Calculated properties

Formula  Space group  Case  Theory  Density-of-states mass of the electrons by G0W0 [mₑ]
inverse spinel Mg2SnO4  Imma, No. 74  start: r²SCAN, carriers: electrons  G0W0 from r2SCAN, with spin-orbit coupling where it matters, at 300 K  0.33